Computed values

Within SevenNet-l3i5 (machine-learned potential), LaLuAg2O6 (R32) is found to have a lowest q = 0 optical phonon frequency ν_opt (minus sign if imaginary) of -154.6 cm^-1.

MgIr2Sn2 (P-3m1) was studied in HSE06, where its lowest q = 0 optical phonon frequency ν_opt (minus sign if imaginary) equals 82.35 cm^-1.

Within MACE-MPA-0 (machine-learned potential), ZnFe₂O₄ (I4₁/amd, tetragonal) (remark: doubtful) is found to have a lowest q = 0 optical phonon frequency ν_opt (minus sign if imaginary) of 122.9 cm^-1.

Ca2RhAgN (P4/mmm) was studied in PET-OMat-S (machine-learned potential), where its lowest q = 0 optical phonon frequency ν_opt (minus sign if imaginary) equals 51.56 cm^-1.

Ti6PtTe2 (P-62m) was studied in PET-OMat-S (machine-learned potential), where its lowest q = 0 optical phonon frequency ν_opt (minus sign if imaginary) equals 75.62 cm^-1.

Within HSE06, Mn₂N (P6₃/mmc, hexagonal) (biaxially strained by +3.6% in the (0001) plane) is found to have a lowest q = 0 optical phonon frequency ν_opt (minus sign if imaginary) of 161.7 cm^-1.

Within GGA-PBEsol, ZrTaFe₂ (P4/mmm, tetragonal) is found to have a lowest q = 0 optical phonon frequency ν_opt (minus sign if imaginary) of 97.47 cm^-1.

Within PET-OMat-S (machine-learned potential), Ta₂WV₂C₅ (P3m1, trigonal) is found to have a lowest q = 0 optical phonon frequency ν_opt (minus sign if imaginary) of 67.47 cm^-1.

Within SevenNet-l3i5 (machine-learned potential), NaLi₂Sb (Fm3̄m, cubic) is found to have a lowest q = 0 optical phonon frequency ν_opt (minus sign if imaginary) of 102.5 cm^-1.

Within r²SCAN+D4, LiSr₂CuO₄ (P4/mmm, tetragonal) is found to have a lowest q = 0 optical phonon frequency ν_opt (minus sign if imaginary) of 115.8 cm^-1.

Al₂Se₅ (I4/m, tetragonal) (biaxially strained by -1% in the (001) plane) was studied in r²SCAN, where its lowest q = 0 optical phonon frequency ν_opt (minus sign if imaginary) equals 97.83 cm^-1, its one-third of the trace of the high-frequency dielectric tensor equals 8.373, its n∞ (orientational average) equals 2.893 and its Δn (ne − no) equals -0.739.

Within PET-MAD-S 1.6 (machine-learned potential), Al₅N₃P₂ (R3m, rhombohedral) is found to have a lowest q = 0 optical phonon frequency ν_opt (minus sign if imaginary) of 77.63 cm^-1.

Ti₂WNi (Fm3̄m, cubic) (+1.5% uniaxial deformation along [001]) was studied in MACE-MPA-0 (machine-learned potential), where its lowest q = 0 optical phonon frequency ν_opt (minus sign if imaginary) equals 171.9 cm^-1.

cubic K2SiF6 (Fm-3m) was studied in GGA-PBEsol, where its lowest q = 0 optical phonon frequency ν_opt (minus sign if imaginary) equals 49.85 cm^-1, its one-third of the trace of the high-frequency dielectric tensor equals 1.920, its n∞ (orientational average) equals 1.385 and its Δn (ne − no) equals 0.000. Experimentally, it has a refractive index of 1.339 (single crystal, at 589 nm, 298 K).

Within GGA-PBEsol, In3GaAlP5 (Cm) is found to have a lowest q = 0 optical phonon frequency ν_opt (minus sign if imaginary) of 58.44 cm^-1.

MoP (Cmcm) (on the lattice of CrP) was studied in GGA-PBEsol, where its lowest q = 0 optical phonon frequency ν_opt (minus sign if imaginary) equals 174.2 cm^-1.

Sr₂IrZn (P2₁/m, monoclinic) was studied in PET-OMat-S (machine-learned potential), where its lowest q = 0 optical phonon frequency ν_opt (minus sign if imaginary) equals 43.27 cm^-1.

TlLiCd₃O₄ (Cm, monoclinic) was studied in HSE06, where its lowest q = 0 optical phonon frequency ν_opt (minus sign if imaginary) equals -33.93 cm^-1.

CoCuAl₂ (P4/mmm, tetragonal) was studied in r²SCAN, where its lowest q = 0 optical phonon frequency ν_opt (minus sign if imaginary) equals 162.5 cm^-1.

Within r²SCAN+rVV10, VWSe₂Te₂ (P3m1, trigonal) is found to have a lowest q = 0 optical phonon frequency ν_opt (minus sign if imaginary) of 21.97 cm^-1.

Within optB88-vdW, Sn3Te2Se (R32) is found to have a lowest q = 0 optical phonon frequency ν_opt (minus sign if imaginary) of -96.82 cm^-1.

YSi2 (P6/mmm) (+1.2% uniaxial strain along [1-100]) was studied in r²SCAN, where its lowest q = 0 optical phonon frequency ν_opt (minus sign if imaginary) equals 127.3 cm^-1.

Ga2AlP2As (P-3m1) was studied in r²SCAN, where its lowest q = 0 optical phonon frequency ν_opt (minus sign if imaginary) equals 44.92 cm^-1.

Mg₄SSeTe₂ (R3m, rhombohedral) was studied in PET-OMat-S (machine-learned potential), where its lowest q = 0 optical phonon frequency ν_opt (minus sign if imaginary) equals 30.88 cm^-1.

Within r²SCAN, In₄AlP₄As (Imm2, orthorhombic) (biaxially strained by -1.5% in the (010) plane) is found to have a lowest q = 0 optical phonon frequency ν_opt (minus sign if imaginary) of 52.47 cm^-1.

Ti₃HfCN₃ (I4mm, tetragonal) was studied in MACE-MPA-0 (machine-learned potential), where its lowest q = 0 optical phonon frequency ν_opt (minus sign if imaginary) equals 185.1 cm^-1.

Cd₄Zn₃S₆Se (R3m, rhombohedral) was studied in Stillinger-Weber (force field), where its lowest q = 0 optical phonon frequency ν_opt (minus sign if imaginary) equals 35.14 cm^-1.

GaSbO₄ (F4̄3m, cubic) was studied in WC, where its lowest q = 0 optical phonon frequency ν_opt (minus sign if imaginary) equals -166.2 cm^-1.

NbAg4 (I4/m) (-2% biaxial strain in the (001) plane) was studied in HSE06, where its lowest q = 0 optical phonon frequency ν_opt (minus sign if imaginary) equals 116.8 cm^-1.

Within GGA-PBEsol, Ga₂B₄As₃Sb₃ (P3m1, trigonal) is found to have a lowest q = 0 optical phonon frequency ν_opt (minus sign if imaginary) of 46.68 cm^-1, an average lattice thermal conductivity at room temperature of 39.04 W/mK, a phonon thermal conductivity perpendicular to the c-axis at room temperature of 48.52 W/mK and an average lattice thermal conductivity of the isotopically pure crystal at room temperature of 41.26 W/mK.

Li₂TiSe₃ (Imm2, orthorhombic) was studied in r²SCAN, where its lowest q = 0 optical phonon frequency ν_opt (minus sign if imaginary) equals 60.43 cm^-1, its one-third of the trace of the high-frequency dielectric tensor equals 5.087 and its n∞ (orientational average) equals 2.256.

H₅NBr₂ (Imm2, orthorhombic) (pressure: 4 GPa) was studied in LDA, where its lowest q = 0 optical phonon frequency ν_opt (minus sign if imaginary) equals 86.83 cm^-1.